DFT results

Q: What does GFN1-xTB (tight binding) give for Al3P2As [No. 21]?
A: The unit cell volume (24 atoms) is 514.5 Å³.

Task: estimate the mBEEF result for CrMnAl [No. 107].
Answer: cell volume V (6 atoms) 69.38 Å³

Q: What does r²SCAN+U+rVV10 give for Mn2SiO4 [Pnma]?
A: The cell volume V (Z = 4) is 322.3 Å³.

Task: estimate the PBEsol result for Rh2Ni [Pmmn].
Answer: cell volume V (6 atoms) 75.58 Å³

Task: estimate the PBEsol result for AgInSn2 [No. 187].
Answer: volume of the conventional unit cell (Z = 2) 203.0 Å³

Q: What does r²SCAN+rVV10 give for mercury selenide [No. 217]?
A: The unit cell volume is 598.3 Å³ and the number of formula units Z is 8.

Task: estimate the PET-OMat-S (machine-learned potential) result for CaBi2 [No. 63].
Answer: volume of the conventional unit cell (12 atoms) 379.9 Å³ and volume per atom 31.65 Å³

Task: estimate the PBEsol result for HfTa2VSi4 [No. 25].
Answer: conventional cell volume (8 atoms) 123.6 Å³

Q: What does PBEsol give for MnRhCoGa [F-43m]?
A: The volume of the unit cell (16 atoms) is 197.4 Å³.

Q: What does r2SCAN give for Ac2Sn2O7 [No. 74]?
A: The unit cell volume (Z = 4) is 648.6 Å³ and the volume per atom is 14.74 Å³.

Task: estimate the MS2 result for cadmium silicon phosphide [No. 122].
Answer: unit cell volume 336.6 Å³, number of formula units Z 4 and volume per atom 21.04 Å³

Task: estimate the LDA result for ZrNbCSn [P-3m1].
Answer: cell volume V (Z = 2) 130.7 Å³

Q: What does EAM (force field) give for ZrAgCu4 [No. 216]?
A: The cell volume is 331.7 Å³ and the number of formula units Z is 4.

Task: estimate the r²SCAN+rVV10 result for potassium stannate [No. 62].
Answer: conventional cell volume 411.1 Å³ and number of formula units Z 4

Q: What does PBE+U give for VOF [P21]?
A: The cell volume V (Z = 6) is 209.3 Å³ and the volume per atom is 11.63 Å³.

Q: What does PBEsol give for NbFeSb [F-43m]?
A: The cell volume V is 204.1 Å³, the number of atoms in the cell is 12 and the volume per atom is 17.01 Å³.